DFT results

Li-Pt-Al compound LiPt$_2$Al (No. 139); r2SCAN meta-GGA; volume of the conventional unit cell (Z = 2): 106.6 Å³
In4CuO7 (C2/m); HSE06 hybrid DFT; volume of the conventional unit cell: 327.9 Å³; number of formula units Z: 2
SrPtGe$_3$ (strontium platinum germanide) (No. 42); SG4; volume of the conventional unit cell (20 atoms): 403.0 Å³
CuHg$_2$InSe$_4$ (copper mercury indium selenide) (No. 31); r2SCAN meta-GGA; volume of the conventional unit cell (16 atoms): 431.0 Å³
Al4BP5 (I-4m2); r2SCAN meta-GGA; volume of the conventional unit cell: 372.5 Å³; number of formula units Z: 2
Ta-Mo-W compound TaMoW$_2$ (No. 10); SevenNet-0 (machine-learned potential); volume of the conventional unit cell (Z = 1): 66.43 Å³
Co6InSb (P4/mmm); r2SCAN meta-GGA; volume of the conventional unit cell (Z = 1): 107.1 Å³; volume per atom: 13.38 Å³
TiTa5Al2C4 (P3m1); DFT-LDA; volume of the conventional unit cell: 153.6 Å³; number of atoms in the cell: 12
Cu$_3$Si$_2$ (copper silicide) (No. 166); HSE06 hybrid DFT; volume of the conventional unit cell (hexagonal axes): 189.2 Å³; number of formula units Z: 3
Ag-Ni compound Ag$_7$Ni$_2$ (No. 69); PET-OMat-S (machine-learned potential); volume of the conventional unit cell (36 atoms): 582.2 Å³
Hg$_4$Te$_3$Se (No. 215); Stillinger-Weber (force field); volume of the conventional unit cell: 258.0 Å³; number of formula units Z: 1; volume per atom: 32.25 Å³
BeHg$_2$Te$_2$Se (No. 8); DFT (PBEsol); volume of the conventional unit cell (24 atoms): 678.1 Å³; volume per atom: 28.25 Å³
Ba-Rh-Pd compound BaRhPd (No. 74); r2SCAN meta-GGA; volume of the conventional unit cell: 249.6 Å³; number of formula units Z: 4; volume per atom: 20.80 Å³
Ta$_4$Si$_3$C (No. 221); MACE-MPA-0 (machine-learned potential); volume of the conventional unit cell: 118.7 Å³; number of atoms in the cell: 8; volume per atom: 14.84 Å³
La2Se3 (Pnma); MACE-MPA-0+D3(BJ) (machine-learned potential); volume of the conventional unit cell (20 atoms): 547.5 Å³
CoNi$_2$Si$_6$ (cobalt nickel silicide) (No. 71); MACE-MPA-0 (machine-learned potential); volume of the conventional unit cell (Z = 2): 238.1 Å³; volume per atom: 13.23 Å³
ScMg$_2$Ge$_2$ (scandium magnesium germanide) (No. 164); r2SCAN meta-GGA; volume of the conventional unit cell: 106.0 Å³; number of formula units Z: 1; volume per atom: 21.20 Å³
Si2N2O (Cmc21); DFT (PBE); volume of the conventional unit cell: 243.7 Å³; number of atoms in the cell: 20; volume per atom: 12.19 Å³
BClBrI (No. 11); r2SCAN+D3(BJ); volume of the conventional unit cell: 261.0 Å³; number of formula units Z: 2
Ir-Rh compound Ir$_2$Rh (No. 71); DFT-LDA; volume of the conventional unit cell (6 atoms): 81.78 Å³; volume per atom: 13.63 Å³
BaSr3Co4O12 (Pmm2); r2SCAN+U; volume of the conventional unit cell: 245.2 Å³; number of formula units Z: 1
CsAuTe (cesium gold telluride) (No. 63); HSE06 hybrid DFT; volume of the conventional unit cell: 537.9 Å³; number of atoms in the cell: 12
Nb$_2$PtS$_4$Se$_2$ (No. 156); rVV10; volume of the conventional unit cell: 188.7 Å³; number of formula units Z: 1
La$_2$Sc$_4$As$_2$S (No. 8); r2SCAN meta-GGA; volume of the conventional unit cell: 435.7 Å³; number of atoms in the cell: 18